Simulation summary

MgCd3O4 (P-43m), Li on Mg's site by HSE → (+1/-1) level relative to the valence band maximum 0.66 eV, (+1/-1) level's depth below the conduction band minimum 1.16 eV
Ti$_{3}$O$_{3}$N$_{2}$ (Cm), O-on-N antisite (O$_\text{N}$), on the 2a site, fractional coordinates 0.82, 0, 0.06 by HSE (remark: further charges may be stable) → (+1/0) level relative to the valence band maximum 2.77 eV, (+1/0) level's depth below the conduction band minimum 0.21 eV
SrGaAlS4 (P4/nbm), Fe on Ga's site by HSE → (+1/0) level relative to the valence band maximum 0.02 eV, (+1/0) level's depth below the conduction band minimum 3.72 eV, (0/-1) level relative to the valence band maximum 2.02 eV, (0/-1) level's depth below the conduction band minimum 1.72 eV
4H-silicon carbide, C-O pair (C$_\text{Si}$–O$_\text{C}$) by r²SCAN → (+2/+1) level relative to the valence band maximum 0.90 eV, (+1/0) level relative to the valence band maximum 2.15 eV
CaMgGe (Pnma), As-on-Ge substitution (As$_\text{Ge}$) by r2SCAN with HSE06 band edges (remark: further charges may be stable) → (+1/0) level relative to the valence band maximum 0.28 eV, (+1/0) level's depth below the conduction band minimum 0.01 eV
In$_{2}$MoO$_{6}$ (P4$_{2}$/mnm), vanadium-on-In substitution by DD-RSH-CAM (remark: further charges may be stable) → (+2/+1) level relative to the valence band maximum 2.65 eV
Ba3Al(BO3)3 (R-3), K on Ba's site by DD-RSH-CAM (remark: further charges may be stable) → (0/-1) level relative to the valence band maximum 2.07 eV, (0/-1) level's depth below the conduction band minimum 6.19 eV
CdGeN$_{2}$ (cadmium germanium nitride) (Pna2$_{1}$), Fe-on-Ge substitution (Fe$_\text{Ge}$) by r2SCAN with HSE06 band edges (remark: further charges may be stable) → (+2/+1) level relative to the valence band maximum 0.85 eV, (+2/+1) level's depth below the conduction band minimum 1.42 eV, (+1/0) level relative to the valence band maximum 1.27 eV, (+1/0) level's depth below the conduction band minimum 0.99 eV, (0/-1) level relative to the valence band maximum 1.66 eV, (0/-1) level's depth below the conduction band minimum 0.60 eV
CdAlSbTe (R3m), Sb-on-Te antisite (Sb$_\text{Te}$) by r2SCAN+rVV10 with HSE06 band edges → (0/-1) level relative to the valence band maximum 0.18 eV, (0/-1) level's depth below the conduction band minimum 1.59 eV
BiPS$_{4}$ (bismuth thiophosphate) (Ibca), Zr-on-Bi substitution (Zr$_\text{Bi}$), reduced coordinates (0, 0.25, 0.11), position 8e by HSE (remark: further charges may be stable) → (+1/0) level relative to the valence band maximum 2.19 eV, (+1/0) level's depth below the conduction band minimum 0.10 eV
ordered In$_{0.75}$Ga$_{0.25}$P (P-43m), In self-interstitial (In$_\text{i}$) by HSE (remark: further charges may be stable) → (+1/0) level relative to the valence band maximum 1.57 eV, (+1/0) level's depth below the conduction band minimum 0.00 eV
LaMg$_{2}$NbN$_{4}$ (Pmn2$_{1}$), Eu-on-La substitution (Eu$_\text{La}$) by HSE → (0/-1) level relative to the valence band maximum 2.27 eV, (0/-1) level's depth below the conduction band minimum 1.24 eV
CsSbF$_{4}$ (cesium tetrafluoroantimonate(III)) (Pbam), Ba-on-Cs substitution (Ba$_\text{Cs}$), Wyck. 4h, x/a = 0.14, y/b = 0.76, z/c = 0.5 by r2SCAN with HSE06 band edges → (+1/-1) level relative to the valence band maximum 4.37 eV, (+1/-1) level's depth below the conduction band minimum 1.47 eV
ilmenite-type zinc metatitanate, O self-interstitial (O$_\text{i}$) by r2SCAN with HSE06 band edges → (+2/+1) level relative to the valence band maximum 0.57 eV, (+2/+1) level's depth below the conduction band minimum 4.20 eV, (+1/0) level relative to the valence band maximum 1.11 eV, (+1/0) level's depth below the conduction band minimum 3.66 eV, (0/-2) level relative to the valence band maximum 2.65 eV, (0/-2) level's depth below the conduction band minimum 2.12 eV
Sr$_{2}$TiO$_{3}$F$_{2}$ (P4/nmm), O-on-F antisite (O$_\text{F}$), 2c site (0.25, 0.25, 0.56) by r2SCAN with HSE06 band edges (remark: further charges may be stable) → (0/-1) level relative to the valence band maximum 0.93 eV, (0/-1) level's depth below the conduction band minimum 3.03 eV
NbI$_{4}$ (niobium tetraiodide) (Cmc2$_{1}$), Nb monovacancy (V$_\text{Nb}$) by r2SCAN+rVV10 with HSE06 band edges (remark: further charges may be stable) → (+1/-1) level relative to the valence band maximum 0.32 eV, (+1/-1) level's depth below the conduction band minimum 0.69 eV